HSE06 + spin-orbit coupling gives ScAl3C3 in P63/mmc an intrinsic σ/τ along the a axis at 600 K of 0.0043 ×10¹⁸ per Ω m s, an intrinsic σ/τ along the a axis at 900 K of 0.089 ×10¹⁸ per Ω m s, an undoped electrical conductivity over relaxation time along the c axis at 600 K of 0.0076 ×10¹⁸ per Ω m s and an undoped electrical conductivity over relaxation time along the c axis at 900 K of 0.14 ×10¹⁸ per Ω m s.
r2SCAN gives LiSr2US5 in Cmc21 an average QTAIM charge of Li of 0.88 e, an average QTAIM charge of Sr of 1.55 e, an average QTAIM charge of U of 2.15 e and an average QTAIM charge of S of -1.23 e.
LDA gives a (001) slab of Au5Zn2Ga2 (≈10-Å-thick layer with the outermost Au substituted by Pt, indices in the ordered crystal's lattice basis) a density of electronic states g(E) within roughly 0.2 eV on either side of the Fermi level of 0.238 states/eV per atom.
PET-OMat-S (machine-learned potential) gives Ti2RhSi2 in P4/mbm a heat of formation of -0.91 eV per atom.